When V5Si4 (P4_12_12, No. 92) is calculated with r2SCAN, the unit cell volume (Z = 4) is 475.2 Å³. When La2VTe4 (Imma) is calculated with r2SCAN+rVV10, the unit cell volume (Z = 4) is 932.1 Å³ and the volume per atom is 33.29 Å³. When Cu2S (Cmcm, No. 63) is calculated with PET-MAD-S 1.6 (machine-learned potential), the unit cell volume is 192.1 Å³, the number of atoms in the cell is 12 and the volume per atom is 16.01 Å³. When RbBi2 (Fd-3m) is calculated with PBEsol, the unit cell volume (Z = 8) is 855.4 Å³. When purple plague (AuAl2) is calculated with SevenNet-0 (machine-learned potential), the unit cell volume (12 atoms) is 223.0 Å³. We ran r2SCAN on SrBiCuS3 (P4/nmm, No. 129) and found that its unit cell volume (12 atoms) is 275.9 Å³ and its volume per atom is 22.99 Å³. When Sn3Sb2Te3 (R3m) is calculated with r2SCAN+rVV10, the unit cell volume (hexagonal axes, Z = 6) is 1539 Å³. When altaite (PbTe) is calculated with PBEsol, the unit cell volume is 265.8 Å³ and the number of atoms in the cell is 8.